Simulation summary

When a B₆P(0001) (R3̄m)/Ca₂Pt₃O₈(0001) (R3̄m) heterostructure is calculated with r2SCAN+rVV10 with HSE06 band edges, the valence band step from Ca₂Pt₃O₈ to B₆P is -0.68 eV and the conduction band step from Ca₂Pt₃O₈ to B₆P is -0.44 eV.
When a HfO₂(100) (Pca2₁)/Rb₂TeCl₆(100) (Fm3̄m) heterostructure is calculated with r2SCAN+rVV10 with HSE06 band edges, the valence band step from Rb₂TeCl₆ to HfO₂ is -0.85 eV and the conduction band step from Rb₂TeCl₆ to HfO₂ is 2.12 eV.
We ran r2SCAN+rVV10 with HSE06 band edges on a GaN(110) (F4̄3m)/CdP₂(100) (Pna2₁) heterostructure and found that its valence band step from CdP₂ to GaN is -1.05 eV and its conduction band step from CdP₂ to GaN is -0.16 eV.
We ran r2SCAN+rVV10 with HSE06 band edges on a CaF₂(110) (Fm3̄m)/ZnS(110) (F4̄3m) heterostructure and found that its valence band step from ZnS to CaF₂ is -4.32 eV and its conduction band step from ZnS to CaF₂ is 1.77 eV.
We ran r2SCAN+rVV10 with HSE06 band edges on I4mm BaSrTi2O6(110) [perovskite (100)] on P4mm BaTiO3(100) and found that its valence band step from BaTiO₃ to BaSrTi₂O₆ is -0.09 eV and its conduction band step from BaTiO₃ to BaSrTi₂O₆ is -0.07 eV.
We ran r2SCAN+rVV10 with HSE06 band edges on P21/c SrNb2O6(010) on F-43m SiC(110) and found that its valence band step from SiC to SrNb₂O₆ is -2.32 eV and its conduction band step from SiC to SrNb₂O₆ is -0.03 eV.
When P42/mnm MgF2(110) on I-42d AgAlS2(101) is calculated with r2SCAN+rVV10 with HSE06 band edges, the valence band step from AgAlS₂ to MgF₂ is -4.71 eV and the conduction band step from AgAlS₂ to MgF₂ is 1.73 eV.
When a RbF(100) (Fm3̄m)/Ba₃V₂O₈(011̄2) (R3̄m) heterostructure is calculated with r2SCAN+rVV10 with HSE06 band edges, the valence band step from Ba₃V₂O₈ to RbF is -1.25 eV and the conduction band step from Ba₃V₂O₈ to RbF is 1.15 eV.
When a CdS(101̄0) (P6₃mc)/Ga₂Te₅(100) (I4/m) heterostructure is calculated with r2SCAN+rVV10 with HSE06 band edges, the valence band step from Ga₂Te₅ to CdS is -0.41 eV and the conduction band step from Ga₂Te₅ to CdS is 0.28 eV.
We ran r2SCAN+rVV10 with HSE06 band edges on a ZrO₂(001) (P4₂/nmc)/Sr₃V₂O₈(011̄2) (R3̄m) heterostructure and found that its valence band step from Sr₃V₂O₈ to ZrO₂ is 0.287 eV and its conduction band step from Sr₃V₂O₈ to ZrO₂ is 0.746 eV.
When a Sr₃SiO₅(110) (P4/ncc)/CaSnO₃(0001) (R3̄) heterostructure is calculated with r2SCAN+rVV10 with HSE06 band edges, the valence band step from CaSnO₃ to Sr₃SiO₅ is 1.44 eV and the conduction band step from CaSnO₃ to Sr₃SiO₅ is 2.25 eV.
We ran r2SCAN+rVV10 on F-43m AlSb(110) on I-42d CdSnAs2(110), fit 4 (remark: this method missed its lab check) and found that its valence band step from CdSnAs₂ to AlSb is 0.25 eV and its conduction band step from CdSnAs₂ to AlSb is 1.51 eV.
When Fm-3m MgO(100) on R-3m Cs2O(0001) is calculated with r2SCAN+rVV10 with HSE06 band edges, the valence band step from Cs₂O to MgO is -3.89 eV and the conduction band step from Cs₂O to MgO is 0.535 eV.
When P42/mnm Bi2MgO6(100) on Pca21 ZrO2(100) is calculated with r2SCAN+rVV10 with HSE06 band edges, the valence band step from ZrO₂ to Bi₂MgO₆ is -0.401 eV and the conduction band step from ZrO₂ to Bi₂MgO₆ is -4.83 eV.
We ran r2SCAN+rVV10 with HSE06 band edges on a ZnGeAs₂(100) (I4̄2d)/GaP(100) (F4̄3m) heterostructure, coincidence cell 2 (remark: not checked against measurements) and found that its valence band step from GaP to ZnGeAs₂ is 0.61 eV and its conduction band step from GaP to ZnGeAs₂ is -0.58 eV.
We ran r2SCAN+rVV10 with HSE06 band edges on P21/c Ba3P14(10-1) on P-3m1 SnS2(0001) and found that its valence band step from SnS₂ to Ba₃P₁₄ is 0.58 eV and its conduction band step from SnS₂ to Ba₃P₁₄ is 0.73 eV.
When P2/c InTaO4(010) on C2/m ZnV2O6(001) is calculated with r2SCAN+rVV10 with HSE06 band edges, the valence band step from ZnV₂O₆ to InTaO₄ is -0.81 eV and the conduction band step from ZnV₂O₆ to InTaO₄ is 0.97 eV.
When a Gd₂O₃(110) (Ia3̄)/Si₃Ge(112) (P4̄m2) [diamond structure (110)] heterostructure is calculated with r2SCAN+rVV10 with HSE06 band edges (remark: 4f levels left out), the valence band step from Si₃Ge to Gd₂O₃ is -3.74 eV and the conduction band step from Si₃Ge to Gd₂O₃ is 0.823 eV.
We ran r2SCAN+rVV10 with HSE06 band edges on a LiNbO₂(0001) (P6₃/mmc)/As₂O₅(101) (P2₁2₁2₁) heterostructure and found that its valence band step from As₂O₅ to LiNbO₂ is 3.73 eV and its conduction band step from As₂O₅ to LiNbO₂ is 2.30 eV.
We ran r2SCAN+rVV10 with HSE06 band edges on a La₃TaO₇(110) (Cmcm)/AgCuS(100) (Cmcm) heterostructure and found that its valence band step from AgCuS to La₃TaO₇ is -1.52 eV and its conduction band step from AgCuS to La₃TaO₇ is 2.28 eV.
When a KLaTe₂(011̄2) (R3̄m)/Te₂O₅(101̄) (P2₁) heterostructure, coincidence cell 4 is calculated with r2SCAN+rVV10 with HSE06 band edges, the valence band step from Te₂O₅ to KLaTe₂ is 1.53 eV and the conduction band step from Te₂O₅ to KLaTe₂ is 0.157 eV.
We ran r2SCAN+rVV10 with HSE06 band edges on a ZrGeO₄(001) (I4₁/a)/SiO₂(001) (I4̄2d) heterostructure and found that its valence band step from SiO₂ to ZrGeO₄ is 0.70 eV and its conduction band step from SiO₂ to ZrGeO₄ is -1.31 eV.
When a ZnV₂O₆(101̄) (C2/m)/BN(110) (F4̄3m) heterostructure is calculated with r2SCAN+rVV10 with HSE06 band edges, the valence band step from BN to ZnV₂O₆ is -1.10 eV and the conduction band step from BN to ZnV₂O₆ is -3.31 eV.
When an AlN(112̄0) (P6₃mc)/4H SiC(112̄0) heterostructure is calculated with r2SCAN+rVV10 (remark: this method missed its lab check), the valence band step from SiC to AlN is -1.80 eV and the conduction band step from SiC to AlN is 0.54 eV.
When a PdSe(100) (P4₂/mbc)/MoO₃(100) (Pnma) heterostructure is calculated with r2SCAN+rVV10 with HSE06 band edges, the valence band step from MoO₃ to PdSe is 2.34 eV and the conduction band step from MoO₃ to PdSe is 0.0425 eV.
We ran r2SCAN+rVV10 with HSE06 band edges on a HfPdSn(110) (F4̄3m)/CaF₂(110) (Fm3̄m) heterostructure and found that its valence band step from CaF₂ to HfPdSn is 6.77 eV and its conduction band step from CaF₂ to HfPdSn is -2.14 eV.
When a GeAsSe(001) (Pnna)/Cu₂ZnGeS₄(001) (I4̄2m) heterostructure is calculated with r2SCAN+rVV10 with HSE06 band edges, the valence band step from Cu₂ZnGeS₄ to GeAsSe is -1.13 eV and the conduction band step from Cu₂ZnGeS₄ to GeAsSe is -0.51 eV.
When Pmc21 InGaN2(010) [wurtzite (10-10)] on R-3 MgPSe3(0001) is calculated with r2SCAN+rVV10 with HSE06 band edges, the valence band step from MgPSe₃ to InGaN₂ is 0.91 eV and the conduction band step from MgPSe₃ to InGaN₂ is -0.49 eV.
We ran r2SCAN+rVV10 with HSE06 band edges on a Ba₂ZnBi₂(110) (Ibam)/MgB₇(011) (Imma) heterostructure and found that its valence band step from MgB₇ to Ba₂ZnBi₂ is 1.03 eV and its conduction band step from MgB₇ to Ba₂ZnBi₂ is -1.09 eV.
We ran r2SCAN+rVV10 with HSE06 band edges on a MgGeP₂(101) (I4̄2d)/AgAlSe₂(101) (I4̄2d) heterostructure, coincidence cell 3 (remark: this method missed its lab check) and found that its valence band step from AgAlSe₂ to MgGeP₂ is 0.33 eV and its conduction band step from AgAlSe₂ to MgGeP₂ is 0.11 eV.
We ran r2SCAN+rVV10 with HSE06 band edges on P63mc CdBr2(0001) [4H polytype] on F-43m InP(111)B and found that its valence band step from InP to CdBr₂ is -3.13 eV and its conduction band step from InP to CdBr₂ is -0.63 eV.
We ran r2SCAN+rVV10 with HSE06 band edges on I41/a CaZnF4(001) on Fd-3m Si(110), fit 4 and found that its valence band step from Si to CaZnF₄ is -5.37 eV and its conduction band step from Si to CaZnF₄ is 1.34 eV.